DFT results

r2SCAN+U gives Mn3O2F4 (P21/c) an energy above hull of 34 meV/atom, a states at Fermi level of 0.05 per eV per atom, an unenhanced Sommerfeld coefficient of 0.99 mJ/(mol K²) and a density of 4.36 g/cm³.
r2SCAN meta-GGA gives monoclinic Ag2Cu2La3 (C2/m) an energy above hull of 4 meV/atom, a cohesive energy of 3.85 eV/atom, a states at Fermi level of 0.65 per eV per atom, an unenhanced Sommerfeld coefficient of 10.71 mJ/(mol K²) and a density of 7.09 g/cm³.
PBEsol+DMFT gives monoclinic GaRhZn2 (P21/m) (under biaxial strain of -1% in the (001) plane) an electronic heat capacity coefficient γ of 3.400 mJ/(mol K²).
PBEsol+DMFT predicts that cubic AgNi4Sn (F-43m) has an electronic heat capacity coefficient γ of 27.846 mJ/(mol K²).
r2SCAN meta-GGA gives ThFe2C2 (I4/mmm) an energy above hull of 180 meV/atom, a cohesive energy of 6.16 eV/atom, a states at Fermi level of 0.44 per eV per atom, an unenhanced Sommerfeld coefficient of 5.20 mJ/(mol K²), a density of 10.21 g/cm³ and a formation energy with spin-orbit coupling of -0.053 eV/atom.
r2SCAN meta-GGA gives orthorhombic MoTa3 (Immm) an energy above hull of 7 meV/atom, a cohesive energy of 7.49 eV/atom, a states at Fermi level of 0.88 per eV per atom, an unenhanced Sommerfeld coefficient of 8.28 mJ/(mol K²), a density of 15.28 g/cm³ and a formation energy with spin-orbit coupling of -0.123 eV/atom.
r2SCAN meta-GGA predicts that Sr2LaBiO6 (R-3) has a vibrational entropy (50 K) of 28 J/(mol K), a vibrational entropy (100 K) of 86 J/(mol K), a vibrational entropy (200 K) of 190 J/(mol K), a vibrational entropy (298 K) of 269 J/(mol K), a vibrational entropy (600 K) of 428 J/(mol K) and a vibrational entropy (1000 K) of 552 J/(mol K).
PBEsol+DMFT gives a (101)-oriented surface of tetragonal NiPdSn4 (P4/mmm) (t_film = 3.7 Å) an electronic heat capacity coefficient γ of 13.044 mJ/(mol K²).
PET-OMAD-S (machine-learned potential) gives tetragonal AlMgNi2 (P4/mmm) a lowest optical phonon at the zone centre (negative if imaginary) of 99.65 cm⁻¹, a mean linear thermal expansion coefficient at 300 K of 14.06 10⁻⁶/K, a mean Grüneisen parameter at 300 K of 1.790, a heat capacity at constant pressure at 300 K of 91.72 J/(mol K) and an entropy at 298.15 K of 106.52 J/(mol K).
PBEsol+DMFT gives hexagonal TaTi2Zn6 (P6/mmm) an electronic heat capacity coefficient γ of 21.924 mJ/(mol K²).
PBEsol+DMFT predicts that L10 AlTi has an electronic heat capacity coefficient γ of 5.780 mJ/(mol K²).
PET-OMat, harmonic, at constant volume, on a structure that the potential relaxed and DFT didn't gives NiHf2GeTe5 (R-3m) a harmonic heat capacity at 298 K by a learned potential of 217.8 J/(mol K).
r2SCAN meta-GGA predicts that hexagonal Ir3Ni3Ru (P63/m) has an energy above hull of 70 meV/atom, a cohesive energy of 5.90 eV/atom, a states at Fermi level of 1.18 per eV per atom, an unenhanced Sommerfeld coefficient of 19.53 mJ/(mol K²), a density of 15.98 g/cm³ and a formation energy with spin-orbit coupling of 0.034 eV/atom.
PBEsol+DMFT gives hexagonal BiSe2Ti (P-6m2) an electronic heat capacity coefficient γ of 11.808 mJ/(mol K²).
r2SCAN meta-GGA predicts that Hf3Al2 (P42/mnm) has a vibrational entropy (50 K) of 22.5 J/(mol K), a vibrational entropy (100 K) of 63.5 J/(mol K), a vibrational entropy (200 K) of 127.5 J/(mol K), a vibrational entropy (298 K) of 171.5 J/(mol K), a vibrational entropy (600 K) of 255.0 J/(mol K) and a vibrational entropy (1000 K) of 318.0 J/(mol K).
r2SCAN, harmonic predicts that triclinic C8F18Li18Mn4Ni3O24Zn (P-1) has a ratio of the lowest phonon gap's upper edge to its lower (1 if there is no gap) by r2SCAN of 1.01, a zero-point energy by r2SCAN of 85.4 meV per atom and a vibrational entropy at 298 K by r2SCAN of 1224 J/(mol K).
r2SCAN meta-GGA predicts that orthorhombic AlBaMg2 (Cmcm) has an energy above hull of 44 meV/atom, a cohesive energy of 2.39 eV/atom, a states at Fermi level of 0.60 per eV per atom, an unenhanced Sommerfeld coefficient of 5.68 mJ/(mol K²) and a density of 2.88 g/cm³.
r2SCAN meta-GGA gives tetragonal GaMg (I41/a) an energy above hull of 8 meV/atom, a cohesive energy of 2.44 eV/atom, a states at Fermi level of 0.31 per eV per atom, an unenhanced Sommerfeld coefficient of 1.44 mJ/(mol K²) and a density of 4.12 g/cm³.
r2SCAN+rVV10 gives amorphous Al0.6Ta0.4O1.9 (remark: a learned potential made the glass) a vibrational entropy at 300 K of 2.01 k_B per atom and a zero-point energy of 82.2 meV/atom.
r2SCAN meta-GGA gives tetragonal CuNi2Pd3 (P4/mmm) an energy above hull of 43 meV/atom, a cohesive energy of 4.26 eV/atom, a states at Fermi level of 1.15 per eV per atom, an unenhanced Sommerfeld coefficient of 16.20 mJ/(mol K²) and a density of 10.61 g/cm³.
r2SCAN meta-GGA gives Ba3LaAu4 (P4/mmm) an energy above hull of 33 meV/atom, a cohesive energy of 3.75 eV/atom, a states at Fermi level of 0.81 per eV per atom, an unenhanced Sommerfeld coefficient of 15.36 mJ/(mol K²), a density of 9.13 g/cm³ and a formation energy with spin-orbit coupling of -0.783 eV/atom.
r2SCAN meta-GGA gives hexagonal CaRh3SiZn (P-6m2) an energy above hull of 51 meV/atom, a cohesive energy of 4.78 eV/atom, a states at Fermi level of 0.44 per eV per atom, an unenhanced Sommerfeld coefficient of 6.18 mJ/(mol K²) and a density of 7.40 g/cm³.
r2SCAN meta-GGA gives orthorhombic Ag14CuPd (Amm2) an energy above hull of 30 meV/atom, a cohesive energy of 3.00 eV/atom, a states at Fermi level of 0.30 per eV per atom, an unenhanced Sommerfeld coefficient of 11.2 mJ/(mol K²) and a density of 10.38 g/cm³.
PBEsol+DMFT gives cubic AlV3 (Pm-3n) an electronic heat capacity coefficient γ of 32.320 mJ/(mol K²).